{"compound": "RuAuSn4", "space_group": "P4/mmm", "method": "DFT-r2SCAN", "cell volume per atom [Å^3/atom]": 22.8}
{"compound": "TaHfWMo", "space_group": "P4mm", "method": "DFT-PBEsol", "cell volume per atom [Å^3/atom]": 17.1}